crystal  space group  method  enthalpy of formation [eV atom⁻¹]
TaCoRhZn  F-43m  r2SCAN  -0.4
FeMo5Ge2  P-4m2, No. 115  PET-OMat-S (machine-learned potential)  -0.1
CoPO4  Cc, No. 9  r2SCAN+U  -1.9
YGa3Al2N6  C222, No. 21  PET-OMAD-S (machine-learned potential)  -1.0